monoclinic Y2Hf2N3(201) (space group C2/m) | r2SCAN | surface energy σ 1.73 J/m^2
tetragonal Ti2MnRu3Si2(111) (space group P-4m2) | r2SCAN | surface energy σ 2.57 J/m^2